Calculated properties

formula & symmetry & functional & result \\
\hline
MnGa & C2/m & DFT-r2SCAN & convex hull distance ΔE$_{hull}$ 49 meV/atom; cohesive energy E$_{c}$ 3.22 eV/atom; DOS at E$_{F}$ 0.37 per eV per atom; bare Sommerfeld coefficient 1.76 mJ/(mol K²); volumetric mass density 7.24 g/cm3 \\
Sr$_{2}$IrCu$_{3}$Ge$_{4}$ & P$\bar{4}$m2 & DFT-r2SCAN & convex hull distance ΔE$_{hull}$ 67 meV/atom; cohesive energy E$_{c}$ 4.21 eV/atom; DOS at E$_{F}$ 0.42 per eV per atom; bare Sommerfeld coefficient 9.9 mJ/(mol K²); volumetric mass density 7.60 g/cm3; SOC-corrected formation energy -0.414 eV/atom \\
Ti$_{4}$FeAl$_{2}$O & P$\bar{3}$m1 & DFT-r2SCAN & convex hull distance ΔE$_{hull}$ 182 meV/atom; cohesive energy E$_{c}$ 5.02 eV/atom; DOS at E$_{F}$ 0.73 per eV per atom; bare Sommerfeld coefficient 13.76 mJ/(mol K²); volumetric mass density 4.67 g/cm3 \\
Ba$_{2}$BiMnSe$_{5}$ & Cmc2$_{1}$ & r2SCAN+rVV10 & convex hull distance ΔE$_{hull}$ 39 meV/atom; cohesive energy E$_{c}$ 4.06 eV/atom; DOS at E$_{F}$ 0.37 per eV per atom; bare Sommerfeld coefficient 7.92 mJ/(mol K²); volumetric mass density 5.83 g/cm3; SOC-corrected formation energy -1.367 eV/atom \\